First-principles data

cerium plutonium oxide (CePuO₄) [#166]
functional: DFT-r2SCAN
unit cell volume (hexagonal axes): 238.5 Å³
number of formula units Z: 3

Mo5Ru2 [C2/m]
functional: PET-OMat-S (machine-learned potential)
unit cell volume (Z = 2): 214.8 Å³

Ni-Ga-Al compound NiGa₂Al₆ [#189]
functional: DFT-HSE06
cell volume (Z = 1): 143.6 Å³

Ba4AlInSn2P2 [Pm]
functional: PET-OMAD-S (machine-learned potential)
conventional cell volume: 345.1 Å³
number of formula units Z: 1

zinc-blende ZnS
functional: DFT-PBEsol
unit cell volume: 153.6 Å³
number of atoms in the cell: 8
volume per atom: 19.20 Å³

MnV2O6 [C2/c]
functional: r2SCAN+U
unit cell volume (36 atoms): 505.1 Å³

MnTlTeO₆ [#149]
functional: DFT-r2SCAN
conventional cell volume (Z = 1): 116.9 Å³

K₄BrCl₃ [#229]
functional: r2SCAN+D4
unit cell volume: 442.0 Å³
number of atoms in the cell: 16

scandium platinum germanide (ScPt₅Ge) [#123]
functional: DFT-PBEsol
volume of the unit cell: 111.0 Å³
number of atoms in the cell: 7

MgF2 [Pbcn]
functional: DFT-r2SCAN
unit cell volume: 127.0 Å³
number of formula units Z: 4

Fe-Pt-Ni compound FePtNi₂ [#216]
functional: DFT-PBEsol
remark: doubtful: a missing or small moment may come from starting with too little spin, or none
conventional cell volume (16 atoms): 187.5 Å³
volume per atom: 11.72 Å³

TaLuS₂Se₂ [#6]
functional: r2SCAN+D3(BJ)
conventional cell volume: 141.6 Å³
number of atoms in the cell: 6
volume per atom: 23.59 Å³

lanthanum yttrium indium nitride (La₂YInN) [#123]
functional: DFT-r2SCAN
unit-cell volume (Z = 1): 128.0 Å³

K-Sr-Mg-Bi compound K₂SrMgBi₂ [#115]
functional: DFT-PBEsol
unit cell volume: 229.8 Å³
number of atoms in the cell: 6

Sn₃HfSSe₇ [#156]
functional: HSE06+D3(BJ)
cell volume V: 288.7 Å³
number of atoms in the cell: 12

Pt-Ag compound PtAg₃ [#221]
functional: r2SCAN+SOC
unit cell volume: 66.35 Å³
number of atoms in the cell: 4

LiBrO3·H2O [P1]
functional: vdW-DF3-opt2
volume of the unit cell: 89.76 Å³
number of formula units Z: 1
volume per atom: 11.22 Å³

In₆Se₅S [#8]
functional: PBE+D3(BJ)
volume of the unit cell: 685.1 Å³
number of formula units Z: 2

HgCd2SeTe2 [Imm2]
functional: PET-MAD-S 1.6+D3(BJ) (machine-learned potential)
unit-cell volume: 391.4 Å³
number of formula units Z: 2

Y2ScGaO6 [R-3]
functional: DFT-r2SCAN
unit cell volume (hexagonal axes): 357.5 Å³
number of atoms in the cell: 30
volume per atom: 11.92 Å³

potassium niobium sulfide (KNbS₂) [#194]
functional: DFT-r2SCAN
cell volume (Z = 2): 161.4 Å³
volume per atom: 20.18 Å³

cadmium mercury selenide (CdHgSe₂) [#31]
functional: DFT (LDA)
cell volume V: 222.1 Å³
number of formula units Z: 2

Ni-Pd-Hg-Al compound NiPd₃Hg₂Al₃ [#38]
functional: DFT-r2SCAN
volume of the conventional unit cell (Z = 2): 279.0 Å³

Sc-Fe-Co-Ni compound Sc₃Fe₂Co₆Ni [#166]
functional: PET-OMat-S (machine-learned potential)
unit cell volume (hexagonal axes): 480.1 Å³
number of atoms in the cell: 36

CuAsTe2 [P63mc]
functional: DFT-PBE
unit cell volume (8 atoms): 210.6 Å³
volume per atom: 26.33 Å³

gold titanium nitride (AuTi₃N₂) [#194]
functional: DFT-r2SCAN
unit cell volume: 145.1 Å³
number of formula units Z: 2

HfSn2O4 [P42/mbc]
functional: DFT-r2SCAN
conventional cell volume (Z = 4): 481.9 Å³

MnMg₂IBr₅ [#8]
functional: r2SCAN+rVV10
unit cell volume (18 atoms): 504.9 Å³
volume per atom: 28.05 Å³

lutetium chromium boride (LuCrB₄) [#65]
functional: DFT-r2SCAN
conventional cell volume (Z = 4): 225.8 Å³
volume per atom: 9.410 Å³

Au2CdGeS3Te [Cm]
functional: DFT-PBEsol
unit cell volume: 379.0 Å³
number of formula units Z: 2

potassium titanium oxide (KTi₂O₃) [#164]
functional: DFT-PBEsol
volume of the conventional unit cell (6 atoms): 67.32 Å³
volume per atom: 11.22 Å³

tantalum titanium carbide (TaTi₄C₅) [#87]
functional: GFN1-xTB (tight binding)
unit cell volume: 185.4 Å³
number of atoms in the cell: 20
volume per atom: 9.269 Å³